Simulation summary

Calculations on Zn2Sr2As3 in No. 12 (-2.4% biaxial strain in the (001) plane) with PET-OMAD-S (machine-learned potential) yield a strain energy per atom of 8.656 meV/atom and a ⟨σ_∥⟩ (tension positive) of -2.561 GPa.